First-principles data

r2SCAN meta-GGA predicts that the cobalt boride CoB [Cmcm, No. 63] has a unit cell volume of 61.04 Å³ and a number of formula units Z of 4.